Calculations on Ca3Ni2O6 (#139) with PBEsol yield a unit cell volume of 252.8 Å³ and a number of formula units Z of 2.
Calculations on SrPt2Si2 (#129) with r2SCAN yield a conventional cell volume of 183.2 Å³, a number of atoms in the cell of 10 and a volume per atom of 18.32 Å³.